First-principles data

Y3Rh2PtIn3 (P-62m) was studied in r²SCAN, where its free-carrier plasma energy without interband screening equals 3.64 eV, its unscreened plasma energy (minimum over polarisation directions) equals 2.84 eV, its energy of the lowest plasmon mode equals 11.83 eV, its absorptance averaged over the solar spectrum in the opaque limit equals 41 %, its daylight transmission at 10 nm thickness equals 28 % and its spectral extent of optical hyperbolicity equals 0.00 eV. MgTi4SnC2 (P-6m2, No. 187) was studied in r²SCAN, where its free-carrier plasma energy without interband screening equals 3.31 eV, its unscreened plasma energy (minimum over polarisation directions) equals 1.37 eV, its energy of the lowest plasmon mode equals 15.89 eV, its negative of the ratio of the real to the imaginary part of the permittivity at 633 nm equals 0.00, its absorptance averaged over the solar spectrum in the opaque limit equals 47 % and its daylight transmission at 10 nm thickness equals 31 %. Within r²SCAN, YCo2Al9 (P6/mmm, No. 191) is found to have a free-carrier plasma energy without interband screening of 3.04 eV, an energy of the lowest plasmon mode of 15.71 eV, a negative of the ratio of the real to the imaginary part of the permittivity at 633 nm of 0.04, an absorptance averaged over the solar spectrum in the opaque limit of 40 %, a daylight transmission at 10 nm thickness of 16 % and a spectral extent of optical hyperbolicity of 0.00 eV. Hf3Sn (Pm-3m, No. 221) was studied in r²SCAN, where its free-carrier plasma energy without interband screening equals 3.74 eV, its energy of the lowest plasmon mode equals 17.05 eV, its negative of the ratio of the real to the imaginary part of the permittivity at 633 nm equals 0.54, its absorptance averaged over the solar spectrum in the opaque limit equals 40 %, its daylight transmission at 10 nm thickness equals 31 % and its average interband contribution to Im(ε) in the 800–2500 nm range equals 44. Within r²SCAN, La5Ag3 (P63/mcm, No. 193) is found to have a free-carrier plasma energy without interband screening of 2.20 eV, an unscreened plasma energy (minimum over polarisation directions) of 1.68 eV, an energy of the lowest plasmon mode of 10.48 eV, a negative of the ratio of the real to the imaginary part of the permittivity at 633 nm of 0.76, an absorptance averaged over the solar spectrum in the opaque limit of 33 % and a daylight transmission at 10 nm thickness of 33 %. Sc4Ru2CuGa (R-3m, No. 166) was studied in r²SCAN, where its free-carrier plasma energy without interband screening equals 4.51 eV, its unscreened plasma energy (minimum over polarisation directions) equals 4.27 eV, its energy of the lowest plasmon mode equals 13.55 eV, its absorptance averaged over the solar spectrum in the opaque limit equals 44 %, its daylight transmission at 10 nm thickness equals 29 % and its spectral extent of optical hyperbolicity equals 0.00 eV. La7Ga3N2 (Cmmm, No. 65) was studied in r²SCAN, where its free-carrier plasma energy without interband screening equals 2.55 eV, its energy of the lowest plasmon mode equals 11.40 eV, its negative of the ratio of the real to the imaginary part of the permittivity at 633 nm equals 0.24, its absorptance averaged over the solar spectrum in the opaque limit equals 43 %, its daylight transmission at 10 nm thickness equals 29 % and its spectral extent of optical hyperbolicity equals 0.00 eV. HfSn2 (Fddd, No. 70) was studied in r²SCAN, where its free-carrier plasma energy without interband screening equals 5.15 eV, its unscreened plasma energy (minimum over polarisation directions) equals 4.99 eV, its energy of the lowest plasmon mode equals 14.98 eV, its absorptance averaged over the solar spectrum in the opaque limit equals 42 %, its daylight transmission at 10 nm thickness equals 19 % and its spectral extent of optical hyperbolicity equals 0.00 eV. Within r²SCAN, La2Pd4Zn3 (Cmce, No. 64) is found to have a free-carrier plasma energy without interband screening of 2.77 eV, an unscreened plasma energy (minimum over polarisation directions) of 2.46 eV, an energy of the lowest plasmon mode of 10.56 eV, a negative of the ratio of the real to the imaginary part of the permittivity at 633 nm of 0.09, an absorptance averaged over the solar spectrum in the opaque limit of 42 % and a daylight transmission at 10 nm thickness of 29 %. Ti2Mo (Pnma, No. 62) was studied in r²SCAN, where its free-carrier plasma energy without interband screening equals 2.89 eV, its unscreened plasma energy (minimum over polarisation directions) equals 2.69 eV, its energy of the lowest plasmon mode equals 10.15 eV, its absorptance averaged over the solar spectrum in the opaque limit equals 38 %, its daylight transmission at 10 nm thickness equals 15 % and its spectral extent of optical hyperbolicity equals 0.00 eV. ZrRuRhPt (Pmmm) was studied in r²SCAN, where its free-carrier plasma energy without interband screening equals 5.92 eV, its unscreened plasma energy (minimum over polarisation directions) equals 5.64 eV, its energy of the lowest plasmon mode equals 12.79 eV, its negative of the ratio of the real to the imaginary part of the permittivity at 633 nm equals 0.11, its absorptance averaged over the solar spectrum in the opaque limit equals 38 % and its daylight transmission at 10 nm thickness equals 21 %. NiRu2Ir3 (C2/m, No. 12) was studied in r²SCAN, where its free-carrier plasma energy without interband screening equals 6.11 eV, its unscreened plasma energy (minimum over polarisation directions) equals 5.73 eV, its negative of the ratio of the real to the imaginary part of the permittivity at 633 nm equals 0.72, its absorptance averaged over the solar spectrum in the opaque limit equals 21 %, its daylight transmission at 10 nm thickness equals 9 % and its spectral extent of optical hyperbolicity equals 0.00 eV. Ti5Ta2Co2Zn (P4/mbm, No. 127) was studied in r²SCAN, where its free-carrier plasma energy without interband screening equals 3.02 eV, its unscreened plasma energy (minimum over polarisation directions) equals 1.50 eV, its energy of the lowest plasmon mode equals 16.57 eV, its absorptance averaged over the solar spectrum in the opaque limit equals 41 %, its daylight transmission at 10 nm thickness equals 19 % and its spectral extent of optical hyperbolicity equals 0.00 eV. Within r²SCAN, CaSn5 (Cmmm) is found to have a free-carrier plasma energy without interband screening of 5.96 eV, an unscreened plasma energy (minimum over polarisation directions) of 5.32 eV, an energy of the lowest plasmon mode of 13.27 eV, a negative of the ratio of the real to the imaginary part of the permittivity at 633 nm of 1.1, an absorptance averaged over the solar spectrum in the opaque limit of 21 % and a daylight transmission at 10 nm thickness of 19 %. Within r²SCAN, Ca4AuSnN2 (Amm2, No. 38) is found to have a free-carrier plasma energy without interband screening of 3.03 eV, an unscreened plasma energy (minimum over polarisation directions) of 0.71 eV, an energy of the lowest plasmon mode of 10.94 eV, an onset of interband transitions of 0.54 eV, an absorptance averaged over the solar spectrum in the opaque limit of 60 % and a daylight transmission at 10 nm thickness of 44 %. Ni2PTe2 (P63/mmc) was studied in r²SCAN+rVV10, where its free-carrier plasma energy without interband screening equals 5.02 eV, its unscreened plasma energy (minimum over polarisation directions) equals 1.29 eV, its energy of the lowest plasmon mode equals 18.90 eV, its negative of the ratio of the real to the imaginary part of the permittivity at 633 nm equals 0.05, its absorptance averaged over the solar spectrum in the opaque limit equals 41 % and its daylight transmission at 10 nm thickness equals 26 %. Within r²SCAN, CaMg8 (I4/mmm, No. 139) is found to have a free-carrier plasma energy without interband screening of 5.90 eV, an unscreened plasma energy (minimum over polarisation directions) of 5.63 eV, an energy of the lowest plasmon mode of 10.58 eV, a negative of the ratio of the real to the imaginary part of the permittivity at 633 nm of 2.4, an absorptance averaged over the solar spectrum in the opaque limit of 13 % and a daylight transmission at 10 nm thickness of 29 %. Mg2IrAg2 (I4/mmm, No. 139) was studied in r²SCAN, where its free-carrier plasma energy without interband screening equals 6.19 eV, its unscreened plasma energy (minimum over polarisation directions) equals 6.01 eV, its negative of the ratio of the real to the imaginary part of the permittivity at 633 nm equals 1.0, its absorptance averaged over the solar spectrum in the opaque limit equals 31 %, its daylight transmission at 10 nm thickness equals 35 % and its spectral extent of optical hyperbolicity equals 0.00 eV. BaPtAs2 (Cmcm, No. 63) was studied in r²SCAN, where its free-carrier plasma energy without interband screening equals 3.92 eV, its unscreened plasma energy (minimum over polarisation directions) equals 2.31 eV, its energy of the lowest plasmon mode equals 12.39 eV, its absorptance averaged over the solar spectrum in the opaque limit equals 48 %, its daylight transmission at 10 nm thickness equals 38 % and its spectral extent of optical hyperbolicity equals 0.00 eV. Within r²SCAN, SrPdZn2 (R-3m) is found to have a free-carrier plasma energy without interband screening of 5.55 eV, an unscreened plasma energy (minimum over polarisation directions) of 3.07 eV, an energy of the lowest plasmon mode of 7.03 eV, a negative of the ratio of the real to the imaginary part of the permittivity at 633 nm of 1.4, an absorptance averaged over the solar spectrum in the opaque limit of 33 % and a daylight transmission at 10 nm thickness of 53 %. Within r²SCAN, Rh5Ir (C2/m, No. 12) is found to have a free-carrier plasma energy without interband screening of 8.67 eV, an unscreened plasma energy (minimum over polarisation directions) of 8.50 eV, an energy of the lowest plasmon mode of 9.09 eV, a negative of the ratio of the real to the imaginary part of the permittivity at 633 nm of 1.1, an absorptance averaged over the solar spectrum in the opaque limit of 17 % and a daylight transmission at 10 nm thickness of 9 %. SrAu3Sn (I4mm, No. 107) was studied in r²SCAN, where its free-carrier plasma energy without interband screening equals 4.14 eV, its unscreened plasma energy (minimum over polarisation directions) equals 3.70 eV, its energy of the lowest plasmon mode equals 8.40 eV, its negative of the ratio of the real to the imaginary part of the permittivity at 633 nm equals 0.55, its absorptance averaged over the solar spectrum in the opaque limit equals 36 % and its daylight transmission at 10 nm thickness equals 24 %. Hf3ZrAl2 (Fmm2, No. 42) was studied in r²SCAN, where its free-carrier plasma energy without interband screening equals 3.65 eV, its unscreened plasma energy (minimum over polarisation directions) equals 3.04 eV, its energy of the lowest plasmon mode equals 16.62 eV, its absorptance averaged over the solar spectrum in the opaque limit equals 45 %, its daylight transmission at 10 nm thickness equals 24 % and its spectral extent of optical hyperbolicity equals 0.00 eV. Within r²SCAN, Ag2Ga4Al3 (C2/m, No. 12) is found to have a free-carrier plasma energy without interband screening of 6.70 eV, an unscreened plasma energy (minimum over polarisation directions) of 5.32 eV, an energy of the lowest plasmon mode of 13.41 eV, a negative of the ratio of the real to the imaginary part of the permittivity at 633 nm of 0.78, an absorptance averaged over the solar spectrum in the opaque limit of 21 % and a daylight transmission at 10 nm thickness of 12 %.